Calculated properties

r2SCAN+rVV10 gives a film of MgF2 (110) (P42/mnm) on BaSnO3 (110) (Pm-3m), fit 3 a work of interfacial separation of 1.07 J m-2, a minimum atom–atom distance between film and substrate of 1.96 angstrom and an interfacial dipole of 1.88 eV.

r2SCAN+rVV10 predicts that C6H9BrN2O6P2 (No. 2) has a me* (DOS) of 10 m_0, an effective density of states for electrons at room temperature of 8.4e+20 per cm³, an energy distance from the lowest conduction band to the next of 0.18 eV, a hole eff. mass of 7.3 m_0, a m*_DOS,h of 8.0 m_0 and an effective valence band density of states (300 K) of 5.7e+20 per cm³.

DFT (r2SCAN) gives Ca3 Ir1 O5 (No. 15) an E_form of -2.42 eV/atom.

DFT (r2SCAN) gives α-Zn3(PO4)2 (No. 15) (300 K) a third-order force as a percentage of the second-order force for classical thermal displacements of 15, a four-phonon percentage of the total scattering rate of heat-carrying phonons of 25 and a wave-like tunneling share of κL in percent of 14.

DFT (r2SCAN) gives Mn1 Pd14 Ti1 (No. 123) a DOS at the Fermi level of 0.88 per eV per atom.

r2SCAN with HSE06 band edges predicts that interstitial molybdenum in scheelite-type CaMoO4 (No. 88) (in the growth limit that most favours this defect) (remark: further charges may be stable) has a defect formation energy of the +4 charge state for EF at the valence band edge of -7.58 eV, a defect formation energy of the +3 charge state for EF at the valence band edge of -6.14 eV, a defect formation energy of the +2 charge state for EF at the valence band edge of -4.09 eV and a defect formation energy of the 0 charge state for EF at the valence band edge of 2.63 eV.

DFT (r2SCAN) gives CaInSn (P63/mmc) an E_form of -0.56 eV/atom.

DFT (r2SCAN) predicts that Au1 Cu4 (No. 87) has an E_form of -0.02 eV/atom.

r2SCANh predicts that Ag1 Cu1 Ga1 In1 Te4 (No. 82) has a total magnetic moment per atom of 0.00 μ_B/atom.

HSE06 + spin-orbit coupling predicts that Ga4As3N (P-43m) has an intrinsic electrical conductivity divided by the relaxation time at room temperature of 1.8 ×10¹⁸ per Ω m s, an intrinsic electrical conductivity divided by the relaxation time at 600 K of 3.6 ×10¹⁸ per Ω m s and an intrinsic electrical conductivity divided by the relaxation time at 900 K of 6.2 ×10¹⁸ per Ω m s.

r2SCAN+rVV10 predicts that AlC4N2H4Br3 (C2/c) has a nearest-neighbour bond length d(C–H) of 1.08 angstrom, a nearest-neighbour bond length d(C–N) of 1.34 angstrom, a nearest-neighbour bond length d(Al–N) of 2.13 angstrom and a nearest-neighbour bond length d(Al–Br) of 2.33 angstrom.

r2SCAN + spin-orbit coupling predicts that Ba2 P1 Sb1 Sn1 (No. 11) (remark: The undoped crystal's own electrons and holes change the coefficient by 10 μV/K or more up to 10¹⁹ per cm³ at 300 K, up to 10²⁰ at 600 K and up to 10²⁰ at 900 K, and the second set's often at heavier doping and lower temperature too. Those values, of which some even have their sign reversed, hang on the gap, and on giving electrons and holes the same relaxation time. r2SCAN usually makes a gap too narrow. HSE06 gives these bands a gap of 0.23 eV) has a thermoelectric power of the undoped crystal along its lowest-resistivity direction at room temperature of -150 uV/K, a thermoelectric power of the undoped crystal along its lowest-resistivity direction at 600 K of -126 uV/K, a thermoelectric power of the undoped crystal along its lowest-resistivity direction at 900 K of -127 uV/K, a zero-doping Seebeck coefficient at room temperature in the second most conductive principal direction of 24 uV/K, a zero-doping Seebeck coefficient at 600 K in the second most conductive principal direction of 43 uV/K and a zero-doping Seebeck coefficient at 900 K in the second most conductive principal direction of 46 uV/K.